First-principles data

formula	space group	case	method	result
FeIrSb₆	C2/m	antimony-121 Mössbauer spectra	r2SCAN+rVV10	mean isomer shift against InSb -0.31 mm/s
Fe₂Sc₇Se₂	Imm2	-	r2SCAN	plasma frequency 0.64 eV; rms Fermi velocity 0.98 ×10⁵ m/s; resistivity times mean free path 136 ×10⁻¹⁶ Ω m²; lowest plasma frequency 0.40 eV; highest plasma frequency 0.78 eV; resistivity times mean free path along best axis 102 ×10⁻¹⁶ Ω m²
AlLa₂MnO₆	P4/mmm	-	HSE06	sizes of the largest moments within atomic spheres (Mn) 3.38 μB
LiO₆TaY₂	R3	-	r2SCAN	calculated band gap 5.03 eV